Zr4RhCu3 in R-3m; DFT (r2SCAN); interband ε2 (0.5 eV) 107; interband ε2 (0.75 eV) 68; interband ε2 (1 eV) 46; interband ε2 (1.25 eV) 31; interband ε2 (1.5 eV) 20; interband ε2 (2 eV) 13
Co1 Se2 Ti6 in P-62m; DFT (r2SCAN); interband ε2 (3 eV) 18; interband ε2 (5 eV) 7.5
As2 Bi1 S3 Sc6 in C2/m; DFT (r2SCAN); interband ε2 (3 eV) 9.4; interband ε2 (5 eV) 8.1
Ru2 Sc2 Zr1 in Cmmm; DFT (r2SCAN); interband ε2 (3 eV) 17; interband ε2 (5 eV) 11
Au2 Pd1 Sn1 in I-4m2; DFT (r2SCAN); interband ε2 (0.5 eV) 31; interband ε2 (0.75 eV) 33; interband ε2 (1 eV) 20; interband ε2 (1.25 eV) 30; interband ε2 (1.5 eV) 27; interband ε2 (2 eV) 17
Pd1 Rh1 Ti1 Zn1 in F-43m; DFT (r2SCAN); interband ε2 (3 eV) 21; interband ε2 (5 eV) 8.0
Pt2 Y1 Zn4 in P42/mnm; DFT (r2SCAN); interband ε2 (0.5 eV) 64; interband ε2 (0.75 eV) 44; interband ε2 (1 eV) 38; interband ε2 (1.25 eV) 27; interband ε2 (1.5 eV) 24; interband ε2 (2 eV) 17
Ag1 Pt14 Sb1 in Cmmm; DFT (r2SCAN); interband ε2 (3 eV) 11; interband ε2 (5 eV) 6.1
Au1 Zn2 Zr2 in C2/m; DFT (r2SCAN); interband ε2 (3 eV) 11; interband ε2 (5 eV) 9.2
Ni1 Zn6 Zr2 in P-3m1; DFT (r2SCAN); interband ε2 (0.5 eV) 97; interband ε2 (0.75 eV) 70; interband ε2 (1 eV) 49; interband ε2 (1.25 eV) 28; interband ε2 (1.5 eV) 22; interband ε2 (2 eV) 18
Fe1 Pt2 in P-62m; DFT (r2SCAN); interband ε2 (0.5 eV) 43; interband ε2 (0.75 eV) 43; interband ε2 (1 eV) 36; interband ε2 (1.25 eV) 31; interband ε2 (1.5 eV) 29; interband ε2 (2 eV) 25
Al1 Cu2 Y6 in Immm; DFT (r2SCAN); interband ε2 (0.5 eV) 71; interband ε2 (0.75 eV) 48; interband ε2 (1 eV) 35; interband ε2 (1.25 eV) 31; interband ε2 (1.5 eV) 26; interband ε2 (2 eV) 15
Dy1 Zn5 in P6/mmm; DFT (r2SCAN); interband ε2 (0.5 eV) 35; interband ε2 (0.75 eV) 18; interband ε2 (1 eV) 19; interband ε2 (1.25 eV) 20; interband ε2 (1.5 eV) 25; interband ε2 (2 eV) 23
Ag3 Al1 Pd4 in I4/mmm; DFT (r2SCAN); interband ε2 (3 eV) 9.0; interband ε2 (5 eV) 4.5
Ca1 Mg6 Sr1 in Amm2; DFT (r2SCAN); interband ε2 (3 eV) 3.6; interband ε2 (5 eV) 2.0
Fe5 Pt1 in Cmmm; DFT (r2SCAN); interband ε2 (3 eV) 14; interband ε2 (5 eV) 6.3
Mo2 W1 in Cmcm; DFT (r2SCAN); interband ε2 (0.5 eV) 20; interband ε2 (0.75 eV) 22; interband ε2 (1 eV) 21; interband ε2 (1.25 eV) 18; interband ε2 (1.5 eV) 21; interband ε2 (2 eV) 29
Mg2Ni7Al12 in P-6; DFT (r2SCAN); interband ε2 (0.5 eV) 86; interband ε2 (0.75 eV) 59; interband ε2 (1 eV) 44; interband ε2 (1.25 eV) 32; interband ε2 (1.5 eV) 30; interband ε2 (2 eV) 20
Ga5 Hf1 Sc4 in P4/mmm; DFT (r2SCAN); interband ε2 (3 eV) 17; interband ε2 (5 eV) 12
F9 Fr1 Zn3 in P6/mmm; DFT (r2SCAN); interband ε2 (0.5 eV) 10; interband ε2 (0.75 eV) 3.0; interband ε2 (1 eV) 2.7; interband ε2 (1.25 eV) 1.3; interband ε2 (1.5 eV) 0.74; interband ε2 (2 eV) 0.99
Ag6 Al4 Y1 in P-6m2; DFT (r2SCAN); interband ε2 (0.5 eV) 88; interband ε2 (0.75 eV) 50; interband ε2 (1 eV) 28; interband ε2 (1.25 eV) 27; interband ε2 (1.5 eV) 22; interband ε2 (2 eV) 18
Zr2IrAl3 in P63/mmc; DFT (r2SCAN); interband ε2 (3 eV) 16; interband ε2 (5 eV) 9.3
Mg1 Y3 Zn8 in R3m; DFT (r2SCAN); interband ε2 (0.5 eV) 133; interband ε2 (0.75 eV) 72; interband ε2 (1 eV) 46; interband ε2 (1.25 eV) 36; interband ε2 (1.5 eV) 30; interband ε2 (2 eV) 20
Cu1 Se8 Ta4 in P63/mmc; DFT (r2SCAN); interband ε2 (3 eV) 7.8; interband ε2 (5 eV) 12